DFT results

| crystal | space group | system | method | result | measured |
|---|---|---|---|---|---|
| ordered InP<sub>0.25</sub>As<sub>0.5</sub>Sb<sub>0.25</sub> | R3m, No. 160 | - | PET-OMAD-S (machine-learned potential) | softest optical mode frequency at q = 0 (negative if unstable) 31.11 cm^-1; directionally averaged linear coefficient of thermal expansion (CTE) at 300 K 5.134 10⁻⁶/K; mode-averaged Grüneisen parameter at T = 300 K 0.589; isobaric heat capacity C<sub>p</sub> at T = 300 K 47.46 J/(mol K); entropy S at T = 298.15 K 77.64 J/(mol K) | - |
| CaPd2GeAs | Fmm2 | - | PBEsol+DMFT | Sommerfeld coefficient 4.575 mJ/(mol K²) | - |
| Nb<sub>2</sub>MoCo (110) | P4/mmm, No. 123 | 6.7 Å thick | PBEsol+DMFT | Sommerfeld coefficient 12.344 mJ/(mol K²) | - |
| Nb<sub>2</sub>Ga | P4<sub>2</sub>/mnm, No. 136 | - | r2SCAN | energy above the hull (EAH) 13 meV per atom; energy of cohesion 5.60 eV atom⁻¹; total density of states (TDOS) at E<sub>F</sub> 0.60 per eV per atom; band value of the electronic specific heat coefficient 4.26 mJ/(mol K²); density 8.42 g/cm3 | - |
| AlCrRhO<sub>6</sub> | P4<sub>2</sub>nm, No. 102 | - | r2SCAN | energy above the hull (EAH) 71 meV per atom; energy of cohesion 5.20 eV atom⁻¹; total density of states (TDOS) at E<sub>F</sub> 0.26 per eV per atom; band value of the electronic specific heat coefficient 5.49 mJ/(mol K²); density 5.36 g/cm3 | - |
| La3BiTe2 | Immm | - | r²SCAN+rVV10 | energy above the hull (EAH) 0.0 meV per atom; energy of cohesion 5.05 eV atom⁻¹; total density of states (TDOS) at E<sub>F</sub> 0.55 per eV per atom; band value of the electronic specific heat coefficient 7.80 mJ/(mol K²); density 7.04 g/cm3; formation energy with SOC -1.669 eV atom⁻¹ | - |
| SrCu<sub>2</sub>O<sub>2</sub> | I4<sub>1</sub>/amd, No. 141 | - | harmonic phonons in HSE06 (as a correction to r²SCAN's) | phonon entropy at 298 K calculated with the HSE06 hybrid functional 150.0 J/(mol K); C<sub>V</sub> (298 K, harmonic, HSE06) 106.5 J/(mol K); high-to-low edge ratio of the lowest-lying vibrational band gap with the HSE06 hybrid functional (1 for a gapless spectrum) 1.78; highest Γ-point phonon frequency without LO-TO splitting (HSE06) 604 cm^-1; wavenumber of the largest imaginary mode at the HSE06 level (written as negative, 0 if absent) 0 cm^-1; wavenumber of the lowest-lying q = 0 optical phonon at the HSE06 level (negative for an unstable mode) 68 cm^-1 | - |
| NbAu<sub>4</sub> (001) | I4/mmm, No. 139 | 10.2 Å thick | PBEsol+DMFT | Sommerfeld coefficient 5.135 mJ/(mol K²) | - |
| BaSe | P6<sub>3</sub>/mmc, No. 194 | - | PBEsol | entropy S at T = 298.15 K 90.90 J/(mol K) | BaSe (Fm-3m): standard entropy 89.6 J/(mol K) (298 K) |
| SrAl<sub>2</sub>P<sub>2</sub> | P6<sub>3</sub>/mmc, No. 194 | - | r2SCAN | entropy S at T = 298.15 K 128.60 J/(mol K) | - |
| BaIrZn2Al | P4/mmm | - | r2SCAN | energy above the hull (EAH) 53 meV per atom; energy of cohesion 3.64 eV atom⁻¹; total density of states (TDOS) at E<sub>F</sub> 0.27 per eV per atom; band value of the electronic specific heat coefficient 3.15 mJ/(mol K²); density 7.04 g/cm3; formation energy with SOC -0.495 eV atom⁻¹ | - |
| Zr<sub>2</sub>Co<sub>2</sub>Al | Immm, No. 71 | - | r2SCAN | energy above the hull (EAH) 68 meV per atom; energy of cohesion 5.26 eV atom⁻¹; total density of states (TDOS) at E<sub>F</sub> 0.62 per eV per atom; band value of the electronic specific heat coefficient 7.25 mJ/(mol K²); density 6.84 g/cm3 | - |
| B<sub>5</sub>N<sub>4</sub>P | I-4, No. 82 | - | PET-OMAD-S (machine-learned potential) | softest optical mode frequency at q = 0 (negative if unstable) 478.9 cm^-1; directionally averaged linear coefficient of thermal expansion (CTE) at 300 K 2.724 10⁻⁶/K; in-plane (⊥ c) coefficient of linear thermal expansion at 300 K 1.929 10⁻⁶/K; α<sub>c</sub> at 300 K 4.314 10⁻⁶/K; mode-averaged Grüneisen parameter at T = 300 K 0.947; isobaric heat capacity C<sub>p</sub> at T = 300 K 105.6 J/(mol K) | - |
| YV2Ga2 | I4/mmm | at 5 GPa | PBEsol+DMFT | Sommerfeld coefficient 16.075 mJ/(mol K²) | - |
| Zr3S | Cmcm | - | r2SCAN | energy above the hull (EAH) 28 meV per atom; energy of cohesion 5.92 eV atom⁻¹; total density of states (TDOS) at E<sub>F</sub> 0.50 per eV per atom; band value of the electronic specific heat coefficient 4.68 mJ/(mol K²); density 6.49 g/cm3 | - |
| MgIrRuNiC | Pmmm, No. 47 | - | PBEsol+DMFT | Sommerfeld coefficient 12.395 mJ/(mol K²) | - |
| Sc<sub>4</sub>TaRh<sub>5</sub> | P4/mmm, No. 123 | - | r2SCAN | energy above the hull (EAH) 49 meV per atom; energy of cohesion 6.04 eV atom⁻¹; total density of states (TDOS) at E<sub>F</sub> 0.54 per eV per atom; band value of the electronic specific heat coefficient 12.8 mJ/(mol K²); density 8.82 g/cm3; formation energy with SOC -0.915 eV atom⁻¹ | - |
| Zr<sub>10</sub>NiSnSb<sub>4</sub> | I422, No. 97 | - | r2SCAN | energy above the hull (EAH) 21 meV per atom; energy of cohesion 5.39 eV atom⁻¹; total density of states (TDOS) at E<sub>F</sub> 0.68 per eV per atom; band value of the electronic specific heat coefficient 25.6 mJ/(mol K²); density 7.59 g/cm3; formation energy with SOC -0.702 eV atom⁻¹ | - |
| WCo<sub>3</sub>Ni<sub>4</sub> | I4/mmm, No. 139 | - | PBEsol+DMFT | Sommerfeld coefficient 74.968 mJ/(mol K²) | - |
| CoAg<sub>2</sub>Cu<sub>2</sub> | I4/mmm, No. 139 | (001)-plane biaxial strain: +2% | PBEsol+DMFT | Sommerfeld coefficient 64.45 mJ/(mol K²) | - |
| Fe<sub>8</sub>Ge<sub>2</sub>Si<sub>9</sub> | P4/mmm, No. 123 | - | r²SCAN+rVV10, harmonic | ratio of upper to lower edge energy of the lowest-energy phonon gap with the r2SCAN meta-GGA (taken as 1 if gapless) 1; r2SCAN ZPE 55.0 meV per atom; r2SCAN phonon entropy S<sub>ph</sub>(298 K) 386 J/(mol K) | - |
| Sc2Rh4ZnIn | R-3m | - | r2SCAN | energy above the hull (EAH) 4 meV per atom; energy of cohesion 5.08 eV atom⁻¹; total density of states (TDOS) at E<sub>F</sub> 0.33 per eV per atom; band value of the electronic specific heat coefficient 6.24 mJ/(mol K²); density 9.08 g/cm3 | - |
| WCo | R-3m | - | PBEsol+DMFT | Sommerfeld coefficient 8.336 mJ/(mol K²) | - |
| Pu<sub>4</sub>PI<sub>5</sub> | C2/m, No. 12 | - | r²SCAN+U | energy above the hull (EAH) 0.0 meV per atom; total density of states (TDOS) at E<sub>F</sub> 0.87 per eV per atom; band value of the electronic specific heat coefficient 20.6 mJ/(mol K²); density 7.43 g/cm3; N(E<sub>F</sub>) including spin-orbit coupling 1.06 per eV per atom | - |